Simulation summary

Calculations on NbMgSc₂C (space group P4/mmm) with r2SCAN yield an absorption cross section per particle volume (C_abs/V) for a small sphere immersed in water, 400 to 700 nm of 17 μm²/μm³ and an absorption cross section per particle volume (C_abs/V) for a small sphere immersed in water, 700 to 1350 nm of 7.2 μm²/μm³.
Calculations on Li2CoI4 (space group I-42m) with r2SCAN+U+rVV10 yield a heat of formation of -0.89 eV/atom.
Calculations on In₂Au₈Cu (space group Immm) with r2SCAN yield a g(EF) of 0.31 per eV per atom.
With r2SCAN, we obtain for Ca2CuRuO6 (space group P21/c) a root-mean-square displacement of Ca along one axis at 298 K of 0.081 angstrom, a root-mean-square displacement of Cu along one axis at 298 K of 0.063 angstrom, a root-mean-square displacement of Ru along one axis at 298 K of 0.057 angstrom and a root-mean-square displacement of O along one axis at 298 K of 0.082 angstrom.
Calculations on Pu₃BiK₃Se₈ (space group R-3m) with r2SCAN+rVV10 yield a cohesive energy of the solid of 4.07 eV/atom, a density of 5.99 g/cc and a formation energy with SOC of -1.520 eV/atom.
Calculations on Ni15O16 (space group R-3m) with HSE06 yield a maximum magnitude of the atomic-sphere moment μ(Ni) of 1.88 μB.
Calculations on Ga₂Rh₅Fe (space group I4/mmm) with r2SCAN yield an ε2^inter(0.5 eV) of 69, an ε2^inter(0.75 eV) of 63, an ε2^inter(1 eV) of 61, an ε2^inter(1.25 eV) of 53, an ε2^inter(1.5 eV) of 46 and an ε2^inter(2 eV) of 30.
Calculations on Al as a dilute alloying solute in ZnPtSc (space group Cmcm) with r2SCAN (remark: it replaces Zn) yield a dissolution enthalpy under solute-saturated conditions of 0.20 eV and a ΔV of 0.9 Å³ per solute atom.